Simulation summary

Within DFT-r2SCAN, CsRbBeF4 in P21/m is found to have a ⟨V<sub>Bader</sub>⟩(Cs) of 36.9 Å3, a ⟨V<sub>Bader</sub>⟩(Rb) of 24.1 Å3, a ⟨V<sub>Bader</sub>⟩(Be) of 1.3 Å3 and a ⟨V<sub>Bader</sub>⟩(F) of 16.8 Å3.

Y<sub>3</sub>Ga<sub>2</sub>Al<sub>7</sub> in Cmmm, #65 was studied in DFT-r2SCAN, where its ⟨V<sub>Bader</sub>⟩(Y) equals 16.7 Å3, its ⟨V<sub>Bader</sub>⟩(Ga) equals 28.9 Å3 and its ⟨V<sub>Bader</sub>⟩(Al) equals 17.4 Å3.

Within DFT-r2SCAN, CoCuGa<sub>2</sub> in P4/mmm, #123 is found to have a ⟨V<sub>Bader</sub>⟩(Co) of 12.2 Å3, a ⟨V<sub>Bader</sub>⟩(Cu) of 12.5 Å3 and a ⟨V<sub>Bader</sub>⟩(Ga) of 12.6 Å3.

Sc<sub>2</sub>PtSi<sub>3</sub> in Fmmm, #69 was studied in DFT-r2SCAN, where its ⟨V<sub>Bader</sub>⟩(Sc) equals 11.3 Å3, its ⟨V<sub>Bader</sub>⟩(Pt) equals 27.9 Å3 and its ⟨V<sub>Bader</sub>⟩(Si) equals 17.9 Å3.

ZnMnCr4Te8 in F-43m was studied in r2SCAN+rVV10, where its ⟨V<sub>Bader</sub>⟩(Zn) equals 17.4 Å3, its ⟨V<sub>Bader</sub>⟩(Mn) equals 16.9 Å3, its ⟨V<sub>Bader</sub>⟩(Cr) equals 12.3 Å3 and its ⟨V<sub>Bader</sub>⟩(Te) equals 35.9 Å3.

Within DFT-r2SCAN, SrCaPdAg in Amm2, #38 is found to have a ⟨V<sub>Bader</sub>⟩(Sr) of 21.0 Å3, a ⟨V<sub>Bader</sub>⟩(Ca) of 16.3 Å3, a ⟨V<sub>Bader</sub>⟩(Pd) of 36.4 Å3 and a ⟨V<sub>Bader</sub>⟩(Ag) of 34.7 Å3.

Within r2SCAN+U, CsMnP<sub>4</sub>O<sub>12</sub> in P2<sub>1</sub>, #4 is found to have a ⟨V<sub>Bader</sub>⟩(Cs) of 36.6 Å3, a ⟨V<sub>Bader</sub>⟩(Mn) of 7.8 Å3, a ⟨V<sub>Bader</sub>⟩(P) of 2.9 Å3 and a ⟨V<sub>Bader</sub>⟩(O) of 16.7 Å3.

Within DFT-r2SCAN, Zr5ZnSb2 in I4/mcm is found to have a ⟨V<sub>Bader</sub>⟩(Zr) of 17.9 Å3, a ⟨V<sub>Bader</sub>⟩(Zn) of 21.0 Å3 and a ⟨V<sub>Bader</sub>⟩(Sb) of 30.3 Å3.

Ca<sub>4</sub>Bi<sub>2</sub>O<sub>9</sub> in P2<sub>1</sub>/c, #14 was studied in DFT-r2SCAN, where its ⟨V<sub>Bader</sub>⟩(Ca) equals 11.9 Å3, its ⟨V<sub>Bader</sub>⟩(Bi) equals 12.7 Å3 and its ⟨V<sub>Bader</sub>⟩(O) equals 14.8 Å3.

Within r2SCAN+rVV10, C<sub>18</sub>H<sub>8</sub>F<sub>16</sub>I<sub>2</sub>N<sub>4</sub> in P-1, #2 is found to have a ⟨V<sub>Bader</sub>⟩(C) of 7.6 Å3, a ⟨V<sub>Bader</sub>⟩(H) of 6.4 Å3, a ⟨V<sub>Bader</sub>⟩(N) of 14.2 Å3, a ⟨V<sub>Bader</sub>⟩(I) of 44.0 Å3 and a ⟨V<sub>Bader</sub>⟩(F) of 14.1 Å3.

As2Te2O9 in Cc was studied in DFT-r2SCAN, where its ⟨V<sub>Bader</sub>⟩(As) equals 7.7 Å3, its ⟨V<sub>Bader</sub>⟩(Te) equals 16.0 Å3 and its ⟨V<sub>Bader</sub>⟩(O) equals 15.5 Å3.

SrCuZn in P-6m2, #187 was studied in DFT-r2SCAN, where its ⟨V<sub>Bader</sub>⟩(Sr) equals 20.6 Å3, its ⟨V<sub>Bader</sub>⟩(Cu) equals 25.2 Å3 and its ⟨V<sub>Bader</sub>⟩(Zn) equals 25.2 Å3.

BiAlIrO<sub>6</sub> in P-31c, #163 was studied in DFT-r2SCAN, where its ⟨V<sub>Bader</sub>⟩(Bi) equals 17.2 Å3, its ⟨V<sub>Bader</sub>⟩(Al) equals 3.2 Å3, its ⟨V<sub>Bader</sub>⟩(Ir) equals 10.7 Å3 and its ⟨V<sub>Bader</sub>⟩(O) equals 13.0 Å3.

Within DFT-r2SCAN, ordered YNi<sub>2</sub>Sb<sub>0.5</sub>As<sub>1.5</sub> in P-4m2, #115 is found to have a ⟨V<sub>Bader</sub>⟩(Y) of 15.4 Å3, a ⟨V<sub>Bader</sub>⟩(Ni) of 13.9 Å3, a ⟨V<sub>Bader</sub>⟩(Sb) of 21.3 Å3 and a ⟨V<sub>Bader</sub>⟩(As) of 19.8 Å3.

γ-lithium aluminum oxide was studied in DFT-r2SCAN, where its ⟨V<sub>Bader</sub>⟩(Li) equals 3.1 Å3, its ⟨V<sub>Bader</sub>⟩(Al) equals 3.5 Å3 and its ⟨V<sub>Bader</sub>⟩(O) equals 17.5 Å3.

Within DFT-r2SCAN, wadeite-type Rb<sub>2</sub>ZrSi<sub>3</sub>O<sub>9</sub> is found to have a ⟨V<sub>Bader</sub>⟩(Rb) of 26.0 Å3, a ⟨V<sub>Bader</sub>⟩(Zr) of 10.0 Å3, a ⟨V<sub>Bader</sub>⟩(Si) of 2.8 Å3 and a ⟨V<sub>Bader</sub>⟩(O) of 16.8 Å3.

Within DFT-r2SCAN, LiCo<sub>5</sub>Se<sub>8</sub> in F-43m, #216 is found to have a ⟨V<sub>Bader</sub>⟩(Li) of 3.5 Å3, a ⟨V<sub>Bader</sub>⟩(Co) of 11.2 Å3 and a ⟨V<sub>Bader</sub>⟩(Se) of 24.1 Å3.

Within r2SCAN+U, NaAgFeF<sub>6</sub> in P4<sub>2</sub>nm, #102 is found to have a ⟨V<sub>Bader</sub>⟩(Na) of 8.0 Å3, a ⟨V<sub>Bader</sub>⟩(Ag) of 15.6 Å3, a ⟨V<sub>Bader</sub>⟩(Fe) of 7.2 Å3 and a ⟨V<sub>Bader</sub>⟩(F) of 14.8 Å3.

Within r2SCAN+U, CsAgFeF<sub>6</sub> in Pnma, #62 is found to have a ⟨V<sub>Bader</sub>⟩(Cs) of 36.3 Å3, a ⟨V<sub>Bader</sub>⟩(Ag) of 14.8 Å3, a ⟨V<sub>Bader</sub>⟩(Fe) of 7.2 Å3 and a ⟨V<sub>Bader</sub>⟩(F) of 14.8 Å3.

Within DFT-r2SCAN, Mn<sub>2</sub>TaGe in I4/mmm, #139 is found to have a ⟨V<sub>Bader</sub>⟩(Mn) of 12.9 Å3, a ⟨V<sub>Bader</sub>⟩(Ta) of 16.2 Å3 and a ⟨V<sub>Bader</sub>⟩(Ge) of 17.8 Å3.

La<sub>3</sub>Pt<sub>8</sub>Al in R3m, #160 was studied in DFT-r2SCAN, where its ⟨V<sub>Bader</sub>⟩(La) equals 19.7 Å3, its ⟨V<sub>Bader</sub>⟩(Pt) equals 20.4 Å3 and its ⟨V<sub>Bader</sub>⟩(Al) equals 13.7 Å3.

Within r2SCAN+rVV10, ordered LaSe<sub>0.5</sub>S<sub>0.5</sub> in P4/mmm, #123 is found to have a ⟨V<sub>Bader</sub>⟩(La) of 23.1 Å3, a ⟨V<sub>Bader</sub>⟩(Se) of 31.4 Å3 and a ⟨V<sub>Bader</sub>⟩(S) of 29.3 Å3.

K5Bi2F12 in C2/m was studied in DFT-r2SCAN, where its ⟨V<sub>Bader</sub>⟩(K) equals 20.2 Å3, its ⟨V<sub>Bader</sub>⟩(Bi) equals 14.7 Å3 and its ⟨V<sub>Bader</sub>⟩(F) equals 16.2 Å3.

NbRhPt<sub>14</sub> in P4/mmm, #123 was studied in DFT-r2SCAN, where its ⟨V<sub>Bader</sub>⟩(Nb) equals 11.2 Å3, its ⟨V<sub>Bader</sub>⟩(Rh) equals 13.3 Å3 and its ⟨V<sub>Bader</sub>⟩(Pt) equals 15.7 Å3.

Au<sub>3</sub>Zn<sub>4</sub> in R-3m, #166 was studied in DFT-r2SCAN, where its ⟨V<sub>Bader</sub>⟩(Au) equals 21.5 Å3 and its ⟨V<sub>Bader</sub>⟩(Zn) equals 13.1 Å3.

Within r2SCAN+rVV10, In<sub>10</sub>RhS<sub>10</sub> in Pbam, #55 is found to have a ⟨V<sub>Bader</sub>⟩(In) of 20.7 Å3, a ⟨V<sub>Bader</sub>⟩(Rh) of 22.7 Å3 and a ⟨V<sub>Bader</sub>⟩(S) of 28.1 Å3.

Within DFT-r2SCAN, Ti3Nb3Ir2 in R32 is found to have a ⟨V<sub>Bader</sub>⟩(Ti) of 10.4 Å3, a ⟨V<sub>Bader</sub>⟩(Nb) of 16.0 Å3 and a ⟨V<sub>Bader</sub>⟩(Ir) of 25.4 Å3.

La2NiRh4Sb3 in P-4m2 was studied in DFT-r2SCAN, where its ⟨V<sub>Bader</sub>⟩(La) equals 21.8 Å3, its ⟨V<sub>Bader</sub>⟩(Ni) equals 14.4 Å3, its ⟨V<sub>Bader</sub>⟩(Rh) equals 20.7 Å3 and its ⟨V<sub>Bader</sub>⟩(Sb) equals 21.7 Å3.

CuAgZn<sub>4</sub> in P4/mmm, #123 was studied in DFT-r2SCAN, where its ⟨V<sub>Bader</sub>⟩(Cu) equals 12.8 Å3, its ⟨V<sub>Bader</sub>⟩(Ag) equals 17.6 Å3 and its ⟨V<sub>Bader</sub>⟩(Zn) equals 13.4 Å3.

ZrNi<sub>6</sub>In in P4/mmm, #123 was studied in DFT-r2SCAN, where its ⟨V<sub>Bader</sub>⟩(Zr) equals 11.9 Å3, its ⟨V<sub>Bader</sub>⟩(Ni) equals 12.6 Å3 and its ⟨V<sub>Bader</sub>⟩(In) equals 14.1 Å3.

TiNb<sub>5</sub>Mn<sub>6</sub> in Immm, #71 was studied in DFT-r2SCAN, where its ⟨V<sub>Bader</sub>⟩(Ti) equals 9.8 Å3, its ⟨V<sub>Bader</sub>⟩(Nb) equals 14.3 Å3 and its ⟨V<sub>Bader</sub>⟩(Mn) equals 14.5 Å3.

TlEuMo2O8 in Pbcn was studied in DFT-r2SCAN, where its ⟨V<sub>Bader</sub>⟩(Tl) equals 30.6 Å3, its ⟨V<sub>Bader</sub>⟩(Eu) equals 14.6 Å3, its ⟨V<sub>Bader</sub>⟩(Mo) equals 10.0 Å3 and its ⟨V<sub>Bader</sub>⟩(O) equals 15.6 Å3.